Calculated properties

| compound | symmetry | functional | energy above the convex hull [meV/atom] | energy of cohesion [eV atom⁻¹] | total density of states (TDOS) at E_F [per eV per atom] | band-structure Sommerfeld coefficient γ_band [mJ/(mol K²)] | crystallographic density D_x [g/cm3] | formation enthalpy with spin-orbit coupling [eV atom⁻¹] |
|---|---|---|---|---|---|---|---|---|
| monoclinic Mn2NiTe4 | No. 12 | r2SCAN | 85 | 3.24 | 0.35 | 5.74 | 6.79 | -0.356 |
| monoclinic IrNi4Fe3 | No. 12 | r2SCAN | 42 | 5.07 | 0.53 | 10.08 | 10.63 | -0.107 |